Within r²SCAN+rVV10, tetragonal Cu₅AgP₂ (space group P4/nmm, tetragonal) is found to have a volume of the conventional unit cell (16 atoms) of 217.0 Å³ and a volume per atom of 13.56 Å³.

Within r²SCAN+U, orthorhombic NaMnVO₄ (space group Pnma, orthorhombic) is found to have a volume of the conventional unit cell (Z = 4) of 346.4 Å³ and a volume per atom of 12.37 Å³.

hexagonal TlBr₂I (space group P6₃/mmc, hexagonal) was studied in HSE06 hybrid DFT, where its volume of the conventional unit cell (8 atoms) equals 410.3 Å³.

Within r2SCAN meta-GGA, rhombohedral CaRuPd₂Ga₄ (space group R3̄m, rhombohedral) is found to have a volume of the conventional unit cell (hexagonal axes) of 416.4 Å³ and a number of atoms in the cell of 24.

ZrAuAl (space group P-6m2) was studied in HSE06 hybrid DFT, where its volume of the conventional unit cell equals 111.5 Å³, its number of atoms in the cell equals 6 and its volume per atom equals 18.59 Å³.

TiW4 (space group R-3m) was studied in PET-OMat-S (machine-learned potential), where its volume of the conventional unit cell (hexagonal axes) equals 241.1 Å³ and its number of formula units Z equals 3.

Within DFT (PBE), monoclinic Ga₄AlAs₅ (space group Cm, monoclinic) is found to have a volume of the conventional unit cell (20 atoms) of 478.2 Å³.

Y2Be2[B2O6(OH)](OH)3 (space group P21) was studied in r²SCAN+rVV10, where its volume of the conventional unit cell equals 321.6 Å³ and its number of atoms in the cell equals 40.